Simulation summary

tetragonal bismuth oxytelluride in I4/mmm by DFT (r2SCAN) → net magnetisation 0.00 μB per formula unit
monoclinic Hf2CoAs in P21/m by DFT (r2SCAN) → net magnetisation 0.00 μB per formula unit